Computed values

Within VASP (PBE+U), GaN:C is found to have a trap level above the valence band edge of 0.8810 eV, a hole capture barrier height of 0.205 eV, a temperature of the DLTS peak of 402 K and a coefficient of radiative electron capture of 0.485 10⁻¹³ cm³/s.
Within VASP (PBE+U), the 4 nm Ga18In18N36 film with Li–O defect complexes is found to have a trap level above the valence band edge of 0.6798 eV and a log10 of the SRH recombination lifetime of -8.74 s.
the 10 nm Ga18In18N36 film with Ba–O defect complexes was studied in VASP (PBE+U), where its trap level above the valence band edge equals 0.6068 eV.
Sr in a 5 nm thick Ga18In18N36 layer was studied in HSE06 with charge correction, where its trap level above the valence band edge equals 0.8215 eV.
Within VASP (PBE+U), C in 1000 nm of Ga21In15N36, doped to 7e16 cm⁻³ is found to have a trap level above the valence band edge of 0.6839 eV, an open-circuit photovoltage of 1.48 V and a solar-to-electric conversion efficiency of 21.0 %.
Within VASP (PBE), As in Ga32In4N36 is found to have a trap level above the valence band edge of 0.06179 eV, a hole capture barrier height of 0.0179 eV, a luminescence photon energy of 2.57 eV and a coefficient of radiative electron capture of 9.11 10⁻¹³ cm³/s.
Al16Ga20N36:Mg was studied in VASP (HSE06 on PBE+U geometries), where its trap level above the valence band edge equals 0.4691 eV, its hole capture barrier height equals 0.000716 eV, its log10 of the hole-capture rate coefficient equals -4.76 cm³/s and its temperature of the DLTS peak equals 191 K.
Al24Ga12N36:C was studied in VASP (PBE+U), where its trap level above the valence band edge equals 1.521 eV, its hole capture barrier height equals 0.590 eV and its coefficient of radiative electron capture equals 0.500 10⁻¹³ cm³/s.
Within HSE06 with charge correction, band edges from PBE+U corrected to HSE06, the Hg impurity in 1000-nm-thick Ga17In19N36 with a doping density of 1 × 10¹⁸ cm⁻³ is found to have a trap level above the valence band edge of 0.7422 eV.
the Hg defect in 3e16 cm⁻³ doped Ga19In17N36 of thickness 400 nm was studied in VASP (HSE06 on PBE+U geometries), where its trap level above the valence band edge equals 0.7583 eV and its open-circuit photovoltage equals 1.36 V.
Al6Ga30N36:As was studied in VASP (PBE), where its trap level above the valence band edge equals 0.1999 eV, its hole capture barrier height equals 0.000351 eV, its log10 of the hole-capture rate coefficient equals -6.33 cm³/s and its luminescence photon energy equals 3.23 eV.
Within VASP (PBE+U), the 10 nm Ga17In19N36 film with Li–O defect complexes is found to have a trap level above the valence band edge of 0.6689 eV, an electron capture barrier ΔE_b of 0.0455 eV, a log10 of the SRH recombination lifetime of -9.22 s and a log10 of the internal quantum efficiency (IQE) at 10 A/cm² of -2.24 %.
Within VASP (PBE+U), Al25Ga7In4N36:Mg is found to have a trap level above the valence band edge of 0.4499 eV, a log10 of the hole-capture rate coefficient of -4.43 cm³/s, a luminescence photon energy of 3.02 eV and a coefficient of radiative electron capture of 0.619 10⁻¹³ cm³/s.
Within VASP (PBE+U), Al11Ga25N36:Ba is found to have a trap level above the valence band edge of 1.351 eV, a log10 of the hole-capture rate coefficient of -9.98 cm³/s, a temperature of the DLTS peak of 661 K and a coefficient of radiative electron capture of 0.124 10⁻¹³ cm³/s.
Ca in a 10 nm thick Al5Ga14In17N36 layer was studied in VASP (PBE+U), where its trap level above the valence band edge equals 0.5801 eV, its electron capture barrier ΔE_b equals 0.471 eV and its log10 of the SRH recombination lifetime equals -4.14 s.
Within VASP (PBE), the 4 nm Al5Ga12In19N36 film with Li–O defect complexes is found to have a trap level above the valence band edge of 0.2820 eV, a log10 of the SRH recombination lifetime of -4.85 s and a η_IQE(J = 1000 A/cm²) of 39.1 %.
Within VASP (HSE06 on PBE+U geometries), Al14Ga22N36:Ca is found to have a trap level above the valence band edge of 0.9727 eV, a hole capture barrier height of 0.112 eV, a temperature of the DLTS peak of 438 K and a luminescence photon energy of 2.59 eV.